When NiSeO2 (P1) is calculated with r²SCAN+U, the theoretical minimum direct band gap is 1.94 eV. When Sr2YbMoO6 (P21/c) is calculated with HSE06 hybrid DFT, the theoretical minimum direct band gap is 1.32 eV. When Ge3SiTe6 (R-3, rhombohedral) is calculated with HSE06 hybrid DFT, the theoretical minimum direct band gap is 1.81 eV. We ran HSE06 hybrid DFT on HfNI (R-3m) and found that its theoretical minimum direct band gap is 2.99 eV, its theoretical energy gap including spin-orbit interaction is 1.32 eV and its theoretical min. direct gap (incl. SOC) is 2.54 eV. When BiGaO2 (P21/c, monoclinic) is calculated with r²SCAN+rVV10, the theoretical minimum direct band gap is 0.19 eV. We ran r²SCAN+rVV10 on SrCaAsI (R3m, rhombohedral) and found that its theoretical minimum direct band gap is 1.99 eV and its theoretical energy gap including spin-orbit interaction is 1.67 eV. We ran HSE06 hybrid DFT on Ti4BCl6 (P-421m, tetragonal) and found that its theoretical minimum direct band gap is 0.71 eV. We ran HSE06 hybrid DFT on C5HBrClN3S (P21/c) and found that its theoretical minimum direct band gap is 2.83 eV and its theoretical energy gap including spin-orbit interaction is 2.83 eV.